{"formula": "Y2NiIr3P4", "sg": "P-4m2", "xc": "DFT (r2SCAN)", "G [GPa]": 52.9, "Young's modulus [GPa]": 145, "Poisson's ratio ν": 0.37, "crystal density [g/cm³]": 9.83, "hydrostatic bulk modulus [GPa]": 184, "AU": 0.53}
{"formula": "monoclinic HgBa2I6", "sg": "P21/c, #14", "xc": "r2SCAN+rVV10", "G [GPa]": 8, "Young's modulus [GPa]": 22}
{"formula": "trigonal Ta2N", "sg": "P-3m1, #164", "xc": "DFT (r2SCAN)", "G [GPa]": 120, "Young's modulus [GPa]": 316, "expt.": "Ta2N (P63/mmc): Young's modulus = 350 GPa (as-sputtered, less dense than annealed film, on sapphire, nanoindentation)"}
{"formula": "orthorhombic Sc2Ba2O5", "sg": "Pnma, #62", "xc": "DFT (r2SCAN)", "G [GPa]": 50.9, "Young's modulus [GPa]": 132, "Poisson's ratio ν": 0.30, "crystal density [g/cm³]": 5.03, "hydrostatic bulk modulus [GPa]": 108, "AU": 0.21}